{"formula": "orthorhombic IrPdSi₂ (010) surface", "sg": "Pmc2₁", "case": "6.1 Å film", "xc": "PBEsol+DMFT", "electronic specific heat coefficient [mJ/(mol K²)]": 2.904}
{"formula": "hexagonal niobium diboride (NbB2)", "expt.": "standard entropy 37.7 J/(mol K) (298 K)", "xc": "LDA", "entropy at 298.15 K [J/(mol K)]": 38.34}